With r²SCAN with HSE06 band edges, we obtain for Ir on Ga2AsSb(110) (remark: this method failed a lab check: a barrier's change between two contacts on one III–V crystal; this method failed a lab check: a barrier's change between two nitrides or other such compounds on Si or Ge) an n-SBH of 0.0749 eV and a p-SBH of 0.337 eV.
Calculations on Ru-99 Mossbauer data on Ni5RuRh4 (C2/m) with r2SCAN yield an isomer shift (IS) at the Ru site relative to Ru metal of -0.05 mm/s, an e²qQ for Ru of 0.05 mm/s, a principal EFG component V_zz at the Ru site of 0.65 ×10²¹ V/m² and a (V_xx − V_yy)/V_zz at the Ru site of 0.16.
Calculations on Sc4CoRu2Ga (R-3m) with r2SCAN yield a theoretical bandgap of 0.00 eV.
With PBEsol, we obtain for NbAlB4 (P6/mmm) a theoretical bandgap of 0.00 eV.
Experiment gives Tl2GeSe3 (P-1) a density of 6.81 g/cm³ (triclinic, X-ray density). With r²SCAN+rVV10, we obtain for Tl2GeSe3 (P-1) a shear elastic modulus of 8.4 GPa, a tensile modulus of 22.3 GPa, a Poisson ratio of 0.33, a volumetric mass density of 6.86 g/cm^3, an inverse volume compressibility of 21.2 GPa and an A^U of 3.9.
Calculations on Pt6AgAu (P4/mmm) ((1,1) superlattice) with MACE-MPA-0 (machine-learned potential) yield a polycrystalline shear modulus in the Voigt-Reuss-Hill approximation of 53.47 GPa, a VRH-averaged elastic modulus E of 147.1 GPa, a Voigt-Reuss-Hill Poisson ratio ν_VRH of 0.376, a speed of sound (longitudinal, polycrystalline) of 3.744 km s⁻¹, an isotropic aggregate V_S of 1.671 km s⁻¹ and a Θ_D (elastic) of 222.8 K.
With HSE06, we obtain for AgHg2AlTe4 (I-42m) (external pressure of 3 GPa) (remark: without LO-TO splitting) a top zone-centre optical mode of 325 cm⁻¹.
Calculations on Ca3Pd2 (R-3) (temp. 600 K) with r2SCAN (remark: metallic, and in good metals electrons carry most of the heat; by r2SCAN, their part is 36 W/(m K) at 300 K; the lattice part leaves out scattering by electrons, so may be too high) yield a κ_ph of 0.70 W/m·K, a κ_lat without phonon-isotope scattering of 0.70 W/m·K, a κ_L at 100 nm grain size of 0.61 W/m·K, a thermal diffusivity α (lattice only) of 0.44 mm²/s, a ρc_v of 1.59 MJ/(m³ K) and a specific-heat-weighted anharmonic phonon linewidth in percent of frequency of 5.9.
With r2SCAN, we obtain for Sr2TaNb4O9 (P4/mmm) a plasma frequency of 3.03 eV, an rms electron group velocity at E_F of 5.76 ×10⁵ m/s, a bulk resistivity × electron mean free path of 31.4 ×10⁻¹⁶ Ω m², a minimum unscreened plasma frequency of 0.91 eV, a maximum plasma frequency of 3.66 eV and a ρ_0λ along the best axis of 21.7 ×10⁻¹⁶ Ω m².
Calculations on Sc2Co2Al (Immm) with r2SCAN yield a volumetric mass density of 4.93 g/cm^3, an energy relative to competing phases of 38 meV atom⁻¹, a cohesive energy E_c of 4.58 eV atom⁻¹ and a DOS(E_F) of 0.57 per eV per atom.
Calculations on PbS2 (P-3m1) with HSE06 yield a theoretical bandgap of 0.88 eV.
With r2SCAN, we obtain for NbCr4Al (F-43m) a principal EFG component V_zz at the Nb site of 0.00 ×10²¹ V/m², a principal EFG component V_zz at the Cr site of -3.11 ×10²¹ V/m², a (V_xx − V_yy)/V_zz at the Cr site of 0.00, a Cr quadrupolar coupling constant C_Q (absolute value) of 11.3 MHz, a position of the highest-frequency peak in the chromium NQR spectrum of 5.63 MHz and a principal EFG component V_zz at the Al site of 0.00 ×10²¹ V/m².
Calculations on ScZr6N8 (Fm-3m) with r2SCAN yield a real relative permittivity (n² − k²) at 633 nm of 1.2 and an imaginary part of the dielectric function at 633 nm of 3.1.
With r2SCAN, we obtain for the (100) PrFeGe3 surface (I4mm) a surface energy γ of 0.97 J m-2.
With r²SCAN shifted to the HSE06 gap, we obtain for CaZnO2 (P3_121) a threshold energy for direct absorption of 1 per micrometer of 4.06 eV, a theoretical optical absorption onset relative to E_g of 0.01 eV, a threshold energy for direct absorption of 10 per micrometer of 4.65 eV, a linear absorption coefficient (direct transitions, 589 nm) of 0.00 per μm and a photovoltaic efficiency limit of a 0.5 μm film from direct optical transitions of 0.0 %.
With r2SCAN, we obtain for KGa(SeO3)2 (Pnma) (temp. 300 K) a κ_ph of 2.0 W/m·K, a κ_lat without phonon-isotope scattering of 2.0 W/m·K, a κ_L at 100 nm grain size of 1.7 W/m·K, a thermal diffusivity α (lattice only) of 0.91 mm²/s, a ρc_v of 2.17 MJ/(m³ K) and a specific-heat-weighted anharmonic phonon linewidth in percent of frequency of 3.3.
Calculations on a NbP(001)/BiOF(001) stack with r²SCAN+rVV10 yield a shortest film–substrate distance of 2.06 angstrom.
With r²SCAN+rVV10, we obtain for InCSO3F3 (P-1) an atomic volume of 15.5 Å^3/atom.
With r²SCAN+U, we obtain for Sr4Y2Fe6O15 (Fmm2) an atomic volume of 12.9 Å^3/atom.
With PET-OMAD-S (machine-learned potential), we obtain for TlLiCu2Br4 (I222) a B_0 of 15 GPa.
With r2SCAN, we obtain for Sr3AgAl3Ge2 (P-62m) an avg. Bader charge (Sr) of 1.30 e, an avg. Bader charge (Ag) of -1.40 e, an avg. Bader charge (Al) of 0.31 e and an avg. Bader charge (Ge) of -1.73 e.
Calculations on NiPd5Cu2 (Pbam) with r2SCAN yield an avg. Bader charge (Ni) of 0.37 e, an avg. Bader charge (Pd) of -0.19 e and an avg. Bader charge (Cu) of 0.28 e.
With r2SCAN, we obtain for CuMg2V2O8 (P21/c) (remark: without LO-TO splitting) a top zone-centre optical mode of 931 cm⁻¹.
Calculations on MnPt4Cu4 (I4/mmm) with r2SCAN yield a Mn-projected spin moment magnitude from a calculation with spin-orbit coupling of 3.90 μ_B and a total spin magnetic moment with spin-orbit coupling of 4.74 μB per formula unit.